## Rh$_{2}$Mg$_{4}$La (P4$_{2}$/mnm)
DFT-r2SCAN results
ρλ along the worst axis: 23.1 ×10⁻¹⁶ Ω m²

## Ba$_{2}$Te$_{3}$ (I4$_{1}$/amd)
r2SCAN+rVV10 results
ρλ along the worst axis: 198 ×10⁻¹⁶ Ω m²

## Os$_{2}$AgO$_{2}$Br$_{6}$ (Cm)
r2SCAN+rVV10 results
ρλ along the worst axis: 181 ×10⁻¹⁶ Ω m²

## Pt$_{3}$RhMo (Cm)
DFT-r2SCAN results
ρλ along the worst axis: 19.9 ×10⁻¹⁶ Ω m²

## GaRuLa (Pnma)
DFT-r2SCAN results
ρλ along the worst axis: 22.7 ×10⁻¹⁶ Ω m²

## FeMn$_{2}$Nb$_{3}$ (P4/mmm)
DFT-r2SCAN results
ρλ along the worst axis: 14.2 ×10⁻¹⁶ Ω m²
current spin polarization: -13 %

## ZnNi$_{3}$Sc$_{3}$ (Cmcm)
DFT-r2SCAN results
ρλ along the worst axis: 32.0 ×10⁻¹⁶ Ω m²

## AuPd$_{5}$Mg$_{4}$ (P4/mmm)
DFT-r2SCAN results
ρλ along the worst axis: 24.0 ×10⁻¹⁶ Ω m²

## Ni$_{9}$Sc$_{2}$Ba (R$\bar{3}$m)
DFT-r2SCAN results
ρλ along the worst axis: 20.5 ×10⁻¹⁶ Ω m²
current spin polarization: 11 %

## AuPd$_{2}$Ca$_{2}$ (Immm)
DFT-r2SCAN results
ρλ along the worst axis: 24.4 ×10⁻¹⁶ Ω m²

## PtNiY$_{2}$ (Pmc2$_{1}$)
DFT-r2SCAN results
ρλ along the worst axis: 24.2 ×10⁻¹⁶ Ω m²

## Fe3Rh4Al (Pmmm)
DFT-r2SCAN results
ρλ along the worst axis: 27.8 ×10⁻¹⁶ Ω m²
current spin polarization: 49 %

## SnFe$_{8}$ (I4/mmm)
DFT-r2SCAN results
ρλ along the worst axis: 11.7 ×10⁻¹⁶ Ω m²
current spin polarization: 70 %

## AlZnPt$_{6}$ (P4/mmm)
DFT-r2SCAN results
ρλ along the worst axis: 8.90 ×10⁻¹⁶ Ω m²

## Ni$_{2}$CaB (P6$_{2}$22)
DFT-r2SCAN results
ρλ along the worst axis: 24.0 ×10⁻¹⁶ Ω m²

## Ti$_{3}$InS$_{6}$ (P$\bar{3}$m1)
r2SCAN+rVV10 results
ρλ along the worst axis: 406 ×10⁻¹⁶ Ω m²

## Zn$_{2}$PtTi$_{2}$ (I4/mmm)
DFT-r2SCAN results
ρλ along the worst axis: 13.0 ×10⁻¹⁶ Ω m²

## Ga$_{2}$PdLa (Cmmm)
DFT-r2SCAN results
ρλ along the worst axis: 44.9 ×10⁻¹⁶ Ω m²

## TaSb3S8 (R-3m)
r2SCAN+rVV10 results
ρλ along the worst axis: 377 ×10⁻¹⁶ Ω m²

## ZnIr$_{2}$MgSc$_{4}$ (R$\bar{3}$m)
DFT-r2SCAN results
ρλ along the worst axis: 17.6 ×10⁻¹⁶ Ω m²

## YB$_{2}$C$_{2}$ (I4/mcm)
DFT-r2SCAN results
ρλ along the worst axis: 14.6 ×10⁻¹⁶ Ω m²

## AuPt$_{2}$W (P4/mmm)
DFT-r2SCAN results
ρλ along the worst axis: 12.1 ×10⁻¹⁶ Ω m²

## La2Ni3PtSi4 (P-4m2)
DFT-r2SCAN results
ρλ along the worst axis: 23.6 ×10⁻¹⁶ Ω m²

## ScZr3Zn8 (R3m)
DFT-r2SCAN results
ρλ along the worst axis: 23.3 ×10⁻¹⁶ Ω m²
current spin polarization: -14 %

## Pd$_{2}$Ni$_{2}$ZrHf$_{2}$P$_{4}$ (Pm)
DFT-r2SCAN results
ρλ along the worst axis: 139 ×10⁻¹⁶ Ω m²

## TaCu$_{2}$Ge (P4/mmm)
DFT-r2SCAN results
ρλ along the worst axis: 22.6 ×10⁻¹⁶ Ω m²

## Hg$_{2}$Rb$_{4}$O (C2/m)
DFT-r2SCAN results
ρλ along the worst axis: 205 ×10⁻¹⁶ Ω m²

## RhYGe (Cmcm)
DFT-r2SCAN results
ρλ along the worst axis: 39.9 ×10⁻¹⁶ Ω m²

## SnTaY (P4/nmm)
DFT-r2SCAN results
ρλ along the worst axis: 49.1 ×10⁻¹⁶ Ω m²
current spin polarization: 29 %

## Zn$_{9}$Ni$_{3}$Hf (C2/m)
DFT-r2SCAN results
ρλ along the worst axis: 18.8 ×10⁻¹⁶ Ω m²

## CuAg$_{2}$Sb (P4/mmm)
DFT-r2SCAN results
ρλ along the worst axis: 11.5 ×10⁻¹⁶ Ω m²

## V6GaAl (Amm2)
DFT-r2SCAN results
ρλ along the worst axis: 31.5 ×10⁻¹⁶ Ω m²